When orthorhombic Ni2CaO4 (space group Cmcm) is calculated with r2SCAN+U, the Ni atomic magnetic moment μ(Ni) is 1.14 Bohr magnetons.
We ran r²SCAN on K5EuMo4O16 (space group P2/m) and found that its Eu atomic magnetic moment μ(Eu) is 5.96 Bohr magnetons.
We ran r2SCAN+rVV10 on monoclinic C16H14CuO6 (space group P21/c) and found that its Cu atomic magnetic moment μ(Cu) is 0.70 Bohr magnetons.
We ran r²SCAN on monoclinic AmSrLiTeO6 (space group Pc) and found that its Am atomic magnetic moment μ(Am) is 5.48 Bohr magnetons.
When cubic AlCr3C (space group Pm-3m) is calculated with r²SCAN, the Cr atomic magnetic moment μ(Cr) is 1.98 Bohr magnetons, the Al atomic magnetic moment μ(Al) is -0.18 Bohr magnetons and the C atomic magnetic moment μ(C) is -0.22 Bohr magnetons.
When trigonal NpAgRbCl6 (space group P-31c) is calculated with r2SCAN+rVV10, the Np atomic magnetic moment μ(Np) is 2.87 Bohr magnetons.
We ran r²SCAN on FeCoNiPt (space group Pmmm) and found that its Fe atomic magnetic moment μ(Fe) is 3.21 Bohr magnetons, its Co atomic magnetic moment μ(Co) is 2.00 Bohr magnetons, its Ni atomic magnetic moment μ(Ni) is 0.80 Bohr magnetons and its Pt atomic magnetic moment μ(Pt) is 0.37 Bohr magnetons.
We ran r²SCAN on hexagonal Zn2La (space group P6/mmm) and found that its La atomic magnetic moment μ(La) is 0.12 Bohr magnetons.